Crystal, Space group, System, Method, Remark, Result
Ba2PaN3, "C2/m, No. 12", -, r2SCAN, -, energy above the ground-state hull 0.0 meV per atom; cohesive energy 5.43 eV per atom; volumetric mass density 7.79 g/cm^3; E_form (SOC) -1.313 eV per atom
HfTi2O, "Cmmm, No. 65", -, PBEsol+SOC, -, intraband plasma frequency Ωp 3.6 eV; ⟨v_F²⟩^(1/2) 0.39 ×10⁶ m/s; total density of states at EF (spin up + spin down) 0.47 per eV per atom; total e–ph coupling constant 0.24; λtr 0.27; phonon energy at which the cumulative transport electron-phonon coupling reaches half its total 26 meV
BaCaPBr, R3m, on the lattice of BaCaPCl, HSE06, -, calculated energy band gap 1.99 eV
TlTcH2Br8, C2/m, -, r2SCAN+rVV10, -, formation energy per atom -0.49 eV per atom
"GaAs(110)/AlInAs2(100) [zincblende (110)] heterojunction, fit 3", -, -, HSE06, this method missed its lab check, valence band discontinuity ΔEv (positive if higher in GaAs) 0.14 eV; conduction band discontinuity ΔEc (positive if higher in GaAs) 0.06 eV
4H-SiC–Sc0.8In0.2O1.5 interface, -, -, r2SCAN, a learned potential made the glass, insulator mass density ρ 4.22 g/cm^3; high-frequency dielectric constant of the insulator 4.14
Hf2SnO6, P42/mnm, -, r2SCAN+rVV10, -, formation energy per atom -3.17 eV per atom
Ag2Te2Se, "P-1, No. 2", -, r2SCAN+rVV10, -, zz component of the Se electric-field-gradient tensor in its principal axis system -40.2 ×10²¹ V/m²; EFG asymmetry parameter η at the Se site 0.60
ScAlCO(11-20)/NiF2(100) heterojunction, -, -, r2SCAN+rVV10 with HSE06 band edges, -, valence band discontinuity ΔEv (positive if higher in ScAlCO) 3.29 eV; conduction band discontinuity ΔEc (positive if higher in ScAlCO) -1.53 eV
Cu2MgTiS4, I-42m, "Nb on Ti's site, in the growth that favours it most", r2SCAN with HSE06 band edges, further charges may be stable, formation energy in the +1 charge state with the Fermi level at the valence band maximum -0.04 eV; formation energy in the 0 charge state with the Fermi level at the valence band maximum 1.38 eV; formation energy in the -1 charge state with the Fermi level at the valence band maximum 3.47 eV
Th2ZrB6C3, "P6/mmm, No. 191", -, r2SCAN, -, Zr quadrupolar coupling magnitude 2.78 MHz; highest nuclear quadrupole resonance frequency of zirconium 0.835 MHz; zz component of the B electric-field-gradient tensor in its principal axis system 0.98 ×10²¹ V/m²; EFG asymmetry parameter η at the B site 0.65; B quadrupolar coupling magnitude 0.958 MHz; highest nuclear quadrupole resonance frequency of boron 0.511 MHz
Sc3PtGaAl2Ge2, Amm2, -, r2SCAN, -, compression modulus 112 GPa